Simulation summary

antifluorite Li2O (biaxial ε∥ = -2%, (001) plane) was studied in HSE06, where its computed band gap equals 6.7 eV. Experimentally, unstrained Li2O (Fm-3m) has a band gap of 8.0 eV (single crystal).